Calculated properties

formula  symmetry  theory  result
vanadium aluminium carbide MAX phase  -  PBE+D3  volume of the unit cell (Z = 2) 92.48 Å³; volume per atom 11.56 Å³
Ba2CrOsO6  P-6m2  r2SCAN+U  unit cell volume 270.4 Å³; number of formula units Z 2
La3Cu4ScO8  P6_3/mmc  r²SCAN  unit cell volume (32 atoms) 533.8 Å³; volume per atom 16.68 Å³
In4P2AsSb  Pmm2  r2SCAN+D3(BJ)-ATM  volume of the conventional unit cell 226.1 Å³; number of formula units Z 1
HfSi2N4  Pm  GFN1-xTB (tight binding)  volume of the conventional unit cell 176.3 Å³; number of atoms in the cell 14; volume per atom 12.59 Å³
NbP  I41md  LDA  volume of the conventional unit cell 123.1 Å³; number of atoms in the cell 8
Co3PdGeSi3  R3  PBEsol  cell volume V (hexagonal axes) 280.8 Å³; number of formula units Z 3; volume per atom 11.70 Å³
Au3Al3Se5S  Cm  PBEsol  volume of the unit cell (Z = 2) 526.5 Å³